We ran r2SCAN, quasi-harmonic to first order, at constant pressure, with the electrons' part, if any on SrZn<sub>2</sub>O<sub>3</sub> (Immm, no. 71) and found that its heat capacity at constant pressure at room temperature (r2SCAN) is 130.8 J/(mol K).

We ran r2SCAN+U on CsNiPdF<sub>5</sub> (Imma, no. 74) and found that its C<sub>V</sub> at 50 K is 50.4 J/(mol K), its C<sub>V</sub> at 100 K is 97.6 J/(mol K), its C<sub>V</sub> at 200 K is 150.4 J/(mol K), its C<sub>V</sub> at 298 K is 172.8 J/(mol K), its C<sub>V</sub> at 600 K is 192.0 J/(mol K) and its C<sub>V</sub> at 1000 K is 196.8 J/(mol K).

When Mo2RuNi (P4/mmm) is calculated with DFT-PBEsol, the minimum optical phonon frequency ω<sub>min</sub> at the Γ point (imaginary modes negative) is 140.8 1/cm, the mean linear expansion coefficient α at room temperature is 7.160 ×10⁻⁶ K⁻¹, the macroscopic Grüneisen parameter at room temperature is 2.104, the heat capacity C<sub>p</sub> at room temperature is 96.48 J/(mol K) and the S at 298.15 K is 120.40 J/(mol K).

When CaBiCr<sub>2</sub>O<sub>8</sub> (F222, no. 22) is calculated with r2SCAN+U, the energy above the convex hull is 49 meV per atom, the density of states at the Fermi level is 0.14 per eV per atom, the bare electronic specific heat coefficient γ is 4.1 mJ/(mol K²), the crystal density is 4.81 g/cc and the ΔE<sub>f</sub> with SOC is -1.983 eV/atom.

When glassy Al<sub>0.6</sub>Si<sub>0.23</sub>Ta<sub>0.17</sub>O<sub>1.78</sub> is calculated with r2SCAN+rVV10 (remark: a learned potential made the glass), the vibrational entropy at room temperature is 1.79 k_B per atom and the ZPE is 90.5 meV per atom.

We ran DFT-r2SCAN on LiLa(CO<sub>3</sub>)<sub>2</sub> (C2/c, no. 15) and found that its C<sub>V</sub> at 50 K is 26 J/(mol K), its C<sub>V</sub> at 100 K is 73 J/(mol K), its C<sub>V</sub> at 200 K is 124 J/(mol K), its C<sub>V</sub> at 298 K is 154 J/(mol K), its C<sub>V</sub> at 600 K is 205 J/(mol K) and its C<sub>V</sub> at 1000 K is 230 J/(mol K).

When MnFe<sub>14</sub>Zn (Cmmm, no. 65) is calculated with DFT-r2SCAN, the energy above the convex hull is 55 meV per atom, the atomization energy per atom is 4.34 eV/atom, the density of states at the Fermi level is 0.72 per eV per atom, the bare electronic specific heat coefficient γ is 27.4 mJ/(mol K²) and the crystal density is 7.80 g/cc.

We ran DFT-r2SCAN on Gd<sub>2</sub>HgPb<sub>3</sub> (Cmmm, no. 65) and found that its energy above the convex hull is 0.0 meV per atom, its atomization energy per atom is 3.34 eV/atom, its density of states at the Fermi level is 0.48 per eV per atom, its bare electronic specific heat coefficient γ is 6.72 mJ/(mol K²), its crystal density is 11.39 g/cc and its ΔE<sub>f</sub> with SOC is -0.547 eV/atom.